According to r²SCAN, PuGa3 in P63/mmc has a N(E$_{F}$) including spin-orbit coupling of 0.98 per eV per atom. According to HSE, N migration by the interstitial mechanism in AlAs (zinc-blende, charge -1) has an energy barrier for migration in three dimensions of 1.70 eV. At the r²SCAN+U level, MgNiP$_{2}$O$_{7}$ in No. 2 (T = 600 K) shows a phonon frequency below which 50% of the heat is carried of 78 cm⁻¹ and a phonon frequency below which 90% of the heat is carried of 270 cm⁻¹. At the r²SCAN level, the (11-20) surface of CsIO3 in R3m (ending in O over CsIO, from the bulk band edges) shows a conduction band minimum below the vacuum level of 2.87 eV. At the HSE level, a (0 0 1)-oriented surface of CeB$_{2}$O$_{4}$Cl in No. 2 (Cl-terminated, with Ce beneath, from the bulk band edges) shows a surface ionization potential (IP) of 7.64 eV. At the r²SCAN+rVV10 level, RbCuZrSe$_{3}$ in No. 11 shows a formation energy per atom of -1.32 eV/atom. According to r²SCAN+rVV10, a-Ge$_{39}$Se$_{40}$Te$_{21}$ (remark: a learned potential made the glass) has a material density of 4.763 g/cc, an E-modulus of 20.743 GPa, an average coordination number of 2.767, a mean bond length of 2.483 Å and a formation energy per atom (E$_{form}$) of -0.100 eV/atom. At the MACE-MPA-0 (machine-learned potential) level, NaAg$_{4}$Br$_{5}$ in No. 139 ((001)-plane biaxial strain: -0.8%) (remark: without LO-TO splitting) shows a highest optical phonon frequency at Γ of 156 cm⁻¹. At the r²SCAN level, ScMn$_{6}$Fe$_{6}$ in No. 71 shows a bulk resistivity times mean free path along the axis where the product is largest of 43.3 ×10⁻¹⁶ Ω m². According to r²SCAN, Ag$_{14}$Sn$_{2}$Se$_{9}$ in No. 2 has an atomic volume of 23.4 Å^3/atom. According to r²SCAN, Na$_{2}$CaAsF in No. 123 has a formation energy per atom of -1.77 eV/atom. According to r²SCAN+rVV10, Ca$_{2}$SbAs$_{2}$ in No. 127 has a magnitude of the Sb quadrupole coupling constant of 367 MHz, a frequency of the uppermost Sb NQR line of 110 MHz, an EFG tensor eigenvalue V$_{zz}$ for As of 21.1 ×10²¹ V/m², a η$_{Q}$(As) of 0.06, a magnitude of the As quadrupole coupling constant of 159 MHz and a frequency of the uppermost As NQR line of 79.3 MHz. According to r²SCAN, Sr(HF$_{2}$)F in No. 14 has a conduction-band effective mass of 0.57 m₀. At the r²SCAN level, NaAg$_{2}$Cu$_{2}$Fe$_{5}$Se$_{10}$ in No. 82 shows a magnetic moment per atom of 0.00 Bohr magnetons per atom. At the GGA-PBEsol level, VWN in No. 157 shows a room-temperature resistivity of 46.7 uOhm cm. According to r²SCAN+rVV10, AgVP2Se6 in P1 has an rms displacement of Ag along the a axis at 298 K of 0.188 Å, an Ag rms displacement from equilibrium along b, ⟨u_b²⟩^(1/2), at 298 K of 0.181 Å, an rms displacement of Ag along c at 298 K of 0.238 Å, an rms displacement of V along the a axis at 298 K of 0.094 Å, a V rms displacement from equilibrium along b, ⟨u_b²⟩^(1/2), at 298 K of 0.093 Å and an rms displacement of V along c at 298 K of 0.117 Å. At the r²SCAN+rVV10 shifted to the HSE06 gap level, WMoTe4 in P-6m2 shows a n$_{∞}$ of 3.83, an electronic contribution to the dielectric constant of 14.7, a n at 589 nm of 4.67, a long-wavelength Δn of 0.764, a birefringence at a wavelength of 589 nm of 1.102 and a direct absorption onset at α = 1 μm⁻¹ of 1.40 eV. At the r²SCAN with HSE06 band edges level, S on F's site in rutile MgF2 in P42/mnm (remark: further charges may be stable) shows a (+/0) CTL above the VBM of 2.83 eV, a (+/0) CTL below the CBM of 6.64 eV, a (0/−) CTL above the VBM of 5.70 eV and a (0/−) CTL below the CBM of 3.77 eV. At the HSE level, Ge on Si's site in amorphous Hf2Si2O5N2 (mean over sites) (remark: this method failed its lab check in oxides; a learned potential made the glass) shows an effective correlation energy U for charge state -1 of -1.32 eV. At the PBEsol+DMFT level, NbPtAu in Cmcm shows a largest long-lived d-shell local moment in the paramagnetic state of 0.112 Bohr magnetons, a max. instantaneous d moment of 1.738 Bohr magnetons and a quasiparticle mass enhancement 1/Z of 1.073. According to r²SCAN+rVV10, Rb$_{2}$InP$_{2}$S$_{7}$ in No. 12 has a magnitude of the In quadrupole coupling constant of 153 MHz and a frequency of the uppermost In NQR line of 25.4 MHz. According to r²SCAN, Sc$_{6}$AuC$_{4}$ in No. 63 has a reflectance at 450 nm of 43 %, a reflectance at 550 nm of 45 %, a reflectance at 633 nm of 46 % and a reflectance at 650 nm of 47 %. According to r²SCAN+SOC, holes in Ba6AsP3 in R3 (remark: The undoped crystal's own electrons and holes change the coefficient by 10 μV/K or more up to 10¹⁸ per cm³ at 900 K, and the second set's often at heavier doping and lower temperature too. Those values hang on the gap, and on giving electrons and holes the same relaxation time. r2SCAN usually makes a gap too narrow. HSE06 gives these bands a gap of 1.43 eV) has a highest power factor normalised by the relaxation time at 300 K of 17 ×10¹⁰ W/(m K² s), a highest power factor normalised by the relaxation time at 600 K of 24 ×10¹⁰ W/(m K² s) and a highest power factor normalised by the relaxation time at 900 K of 27 ×10¹⁰ W/(m K² s). According to DFT-LDA, ilmenite cadmium metastannate in No. 148 ((10$\bar{1}$0)-plane biaxial strain: -1.2%) has a total energy per atom referenced to zero strain of 2.543 meV atom⁻¹ and a mean in-plane normal stress in the tension-positive convention of -2.708 GPa.